When RuGe2 (C2/m) is calculated with DFT (r2SCAN), the energy above the convex hull is 86 meV atom⁻¹, the E_coh is 4.87 eV atom⁻¹ and the ρ is 8.50 g/cm^3.
When Sc13Sn2 (P-1) is calculated with DFT (r2SCAN), the Vzz(Sn) is -4.03 ×10²¹ V/m² and the ηQ(Sn) is 0.46.
We ran DFT (r2SCAN) on Sr3In3Ga2 (Cmcm) and found that its stiffness matrix element C11 is 71.9 GPa, its stiffness matrix element C12 is 24.1 GPa, its stiffness matrix element C13 is 28.3 GPa, its stiffness matrix element C22 is 74.0 GPa, its stiffness matrix element C23 is 15.1 GPa and its stiffness matrix element C33 is 74.2 GPa.
We ran r2SCAN+rVV10 on scandium sesquitelluride (P21/m) and found that its √⟨u_a²⟩ of Sc at 298 K is 0.108 angstrom, its root mean square displacement (RMSD) of Sc along the crystallographic b axis at 298 K is 0.100 angstrom, its square root of the c-axis mean-square displacement (MSD) of Sc at 298 K is 0.100 angstrom, its √⟨u_a²⟩ of Te at 298 K is 0.097 angstrom, its root mean square displacement (RMSD) of Te along the crystallographic b axis at 298 K is 0.097 angstrom and its square root of the c-axis mean-square displacement (MSD) of Te at 298 K is 0.102 angstrom.
When Fe2OCl2 (Fddd) is calculated with r2SCAN+U, the electron effective mass along c is 1.2 m_e, the electron effective mass along the b axis is 2.5 m_e and the me* along a is 2.8 m_e.
We ran r2SCAN+rVV10 on V3MoS8 (Cm) and found that its one-dimensional rms displacement of V atoms at 0 K is 0.040 angstrom, its one-dimensional rms displacement of Mo atoms at 0 K is 0.034 angstrom and its one-dimensional rms displacement of S atoms at 0 K is 0.047 angstrom.
We ran r2SCAN+U+rVV10 on RbMoBr3Cl3 (Cm) and found that its conduction-band effective mass along the bc-plane normal is 1.6 m_e, its electron effective mass along the b axis is 1.8 m_e and its electron effective mass along c is 2.0 m_e.
When the F-Si pair (F(i)–Si(In)) in cubic diindium trioxide is calculated with hybrid DFT (HSE06) (remark: Si_In–F_i(0) is lower with its parts further apart; Si_In–F_i can rearrange into a lower defect; shallow levels aren't counted), the lowest stable charge state q_min is 0 e.
We ran DFT (r2SCAN) on Zr4CoBi2 (I4/mcm) and found that its zirconium 4d density of states at the Fermi energy per eV per zirconium atom is 0.63, its cobalt 3d density of states at the Fermi energy per eV per cobalt atom is 0.41, its bismuth 6s density of states at the Fermi energy per eV per bismuth atom is 0.004 and its bismuth 6p density of states at the Fermi energy per eV per bismuth atom is 0.053.
When MgAgInTe3 (Cm) is calculated with HSE03, the mean atomic volume is 34.2 Å³ per atom.
When the H-vacancy pair (H(i)–v(Zn)) in cubic zinc monosulfide is calculated with hybrid DFT (HSE06), the total magnetization for charge state q = -1 is 0 μ_B.
We ran r2SCAN+rVV10 on RbTlSiSeS2 (C2/m) and found that its energy above the convex hull is 2 meV atom⁻¹, its E_coh is 3.78 eV atom⁻¹, its ρ is 4.45 g/cm^3 and its spin-orbit-corrected formation energy per atom is -0.946 eV atom⁻¹.